Simulation summary

[r2SCAN+U] Ba₃Mo₂O₉ (barium molybdenum oxide) [R3̄c], (011̄2) facet, against: GaAs: surface IE (semilocal DFT) = 6.15 eV, surface semilocal EA = 2.97 eV
[r²SCAN] YMg₂TaO₆ (yttrium magnesium tantalum oxide) [Pc], (010) facet, against: SiC: surface IE (semilocal DFT) = 7.44 eV, surface semilocal EA = 2.58 eV
[r2SCAN+rVV10] Ga₂GeO₅ [Pnnm], (001) facet: surface IE (semilocal DFT) = 7.17 eV, surface semilocal EA = 3.90 eV
[r2SCAN+rVV10] Mg3ZnTe4 [P-43m], (110) surface, atoms: as cut, against: ZnTe (remark: from the mean of two faces 0.4 eV apart): surface IE (semilocal DFT) = 5.23 eV, surface semilocal EA = 2.83 eV
[r2SCAN+rVV10] K₂SeS₄ [C2], (001) facet: surface IE (semilocal DFT) = 5.21 eV, surface semilocal EA = 3.41 eV